Calculated properties

barium palladium antimonide Ba₆PdSb₂ (space group No. 189) by r²SCAN+rVV10 => convex hull distance ΔE_hull 79 meV atom⁻¹, cohesive energy (E_coh) 3.41 eV per atom, DOS(EF) 0.86 per eV per atom, unenhanced Sommerfeld coefficient γ 18.27 mJ/(mol K²), density 5.45 g/cm^3, ΔEf with SOC -0.811 eV per atom